First-principles data

With DFT-r2SCAN, we obtain for orthorhombic dihafnium nitride (space group No. 58) a states at Fermi level with spin-orbit coupling of 0.38 per eV per atom and a cohesive energy with spin-orbit coupling of 6.97 eV/atom.